Computed values

| Compound | Space group | Functional | Frequency of the strongest IR mode [cm-1] | IIR of the strongest band [km/mol] | Total intensity of the IR-active modes [km/mol] | Highest longitudinal-optic (LO) polar mode frequency [cm-1] |
|---|---|---|---|---|---|---|
| hexagonal Ca3GaN3 | P6_3/m | r2SCAN | 386 | 2627 | 6280 | 672 |
| tetragonal Ba5Bi2O2 | P4/mmm | r2SCAN+rVV10 and r2SCAN | 121 | 2599 | 4417 | 302 |
| Ba2Te3O8 | C2/c | r2SCAN+rVV10 and r2SCAN | 249 | 899 | 6682 | 783 |
| triclinic ZnIn2Te2S2 | P1 | r2SCAN+rVV10 and r2SCAN | 285 | 473 | 1857 | 327 |
| triclinic FeTi3Sn2(PO4)6 | P1 | r2SCAN+U and HSE06 | 987 | 3410 | 48550 | 1258 |
| rhombohedral CoPdF6 | R-3 | r2SCAN+U and HSE06 | 571 | 948 | 1836 | 634 |
| Sr4Se3S | R-3m | r2SCAN+rVV10 and r2SCAN | 142 | 675 | 1880 | 263 |
| monoclinic YWN3 | C2/c | r2SCAN | 782 | 2548 | 8463 | 1048 |